According to DFT-LDA, MnCo in Pm-3m has a magnetic moment per formula unit of 3.92 μB.

At the r2SCAN+rVV10 level, Li2V7Si4S16 in P1 shows a magnetic moment per formula unit of 0.00 μB.

At the DFT (r2SCAN) level, Fe2NiSn in F-43m (remark: another spin order may be lower) shows a total spin moment of 5.60 μB per formula unit.

At the hybrid DFT (HSE06) level, B2 ZrCo (remark: not the ground state) shows a net moment per formula unit of 1.00 μB.